Calculated properties

alpha-vanadium pentoxide | r2SCAN meta-GGA | volume of the conventional unit cell: 178.4 Å³ | number of formula units Z: 2
Al2AsGa2P2Sb (space group Cm) | GGA-PBEsol | cell volume V: 366.0 Å³ | number of formula units Z: 2
GaInN2 (space group I-42d) | PET-OMat-S (machine-learned potential) | volume of the conventional unit cell (16 atoms): 220.3 Å³
Ba2LaO6Re (space group P-1) | r2SCAN meta-GGA | volume of the unit cell: 158.5 Å³ | number of formula units Z: 1 | volume per atom: 15.85 Å³
Cd2HgMgTe4 (space group Pm) | GGA-PBEsol | cell volume V: 272.8 Å³ | number of formula units Z: 1
InN6ScW2 (space group Pm) | HSE06 hybrid DFT | conventional cell volume: 140.9 Å³ | number of formula units Z: 1 | volume per atom: 14.09 Å³
Al2AsGa2P3 (space group R3m) | PET-OMat-S (machine-learned potential) | cell volume V (hexagonal axes): 516.9 Å³ | number of formula units Z: 3 | volume per atom: 21.54 Å³
InKO2 (space group R-3m) | r2SCAN meta-GGA | unit cell volume (hexagonal axes): 173.8 Å³ | number of atoms in the cell: 12 | volume per atom: 14.48 Å³
N4TiW3 (space group Imm2) | SevenNet-0 (machine-learned potential) | unit-cell volume: 164.1 Å³ | number of atoms in the cell: 16
Co4FeSnZn2 (space group P4/mmm) | r2SCAN meta-GGA (remark: doubtful) | cell volume (Z = 1): 99.00 Å³
GaTi (space group P4/mmm) | OFR2 | unit-cell volume: 100.2 Å³ | number of formula units Z: 3
ErK2PuTe4 (space group P2/m) | r2SCAN+rVV10 | unit cell volume (Z = 1): 283.4 Å³ | volume per atom: 35.43 Å³
MgZr3 (space group Pmm2) | PET-OMat-S (machine-learned potential) | volume of the unit cell (Z = 1): 91.18 Å³
CaO6Pb2U (space group P21/c) | r2SCAN+rVV10 | volume of the unit cell: 307.0 Å³ | number of atoms in the cell: 20
ZnIn2As2I2 (space group Pmn21) | r2SCAN+rVV10 | unit cell volume (Z = 2): 444.9 Å³
BaHf2O6Pb (space group P4/mmm) | LAK | cell volume (10 atoms): 145.1 Å³
FSSc (space group P4/nmm) | HSE06 hybrid DFT | unit cell volume: 82.07 Å³ | number of atoms in the cell: 6
PbSnSSe (space group R3m) | GGA-PBE | volume of the conventional unit cell (hexagonal axes, Z = 3): 329.5 Å³ | volume per atom: 27.46 Å³
NaCl-type cadmium selenide | r2SCAN meta-GGA | volume of the conventional unit cell (8 atoms): 184.3 Å³
MgCu3 (space group I4/mmm) | r2SCAN+D3(BJ) | cell volume: 100.6 Å³ | number of formula units Z: 2 | volume per atom: 12.57 Å³
Hf2MoN5Ti2 (space group Imm2) | MACE-MPA-0 (machine-learned potential) | unit-cell volume (20 atoms): 213.6 Å³
BaPtF6 (barium hexafluoroplatinate) (space group R-3) | r2SCAN meta-GGA | cell volume (hexagonal axes): 341.3 Å³ | number of atoms in the cell: 24
NiP4Pt (space group P21/c) | r2SCAN+rVV10 | volume of the conventional unit cell: 174.1 Å³ | number of atoms in the cell: 12
CoPS3 (space group C2/m) | r2SCAN0 | volume of the conventional unit cell: 407.0 Å³ | number of atoms in the cell: 20
HfMg2O6Ti (space group Pmm2) | MACE-MPA-0 (machine-learned potential) | conventional cell volume: 141.5 Å³ | number of formula units Z: 1
Co7V5 (space group C2/m) | GGA-PBEsol | volume of the conventional unit cell: 263.8 Å³ | number of atoms in the cell: 24
Br4FrRb3 (space group Cmmm) | r2SCAN meta-GGA | conventional cell volume (Z = 2): 707.9 Å³ | volume per atom: 44.24 Å³
Ca2HfZrP4 (space group P2/m) | MS-PBEl | cell volume: 171.7 Å³ | number of atoms in the cell: 8
As3In7P2Sb2 (space group R3m) | GGA-PBEsol | unit cell volume (hexagonal axes, Z = 3): 1223 Å³
BaCo2Ga5 (space group Immm) | SevenNet-l3i5 (machine-learned potential) | cell volume V (16 atoms): 298.8 Å³
Br2CSe4 (space group Pna21) | HSE06+D3 | unit cell volume (Z = 4): 806.9 Å³ | volume per atom: 28.82 Å³
LiCl·H2O (space group Imma) | r2SCAN meta-GGA | conventional cell volume (20 atoms): 224.2 Å³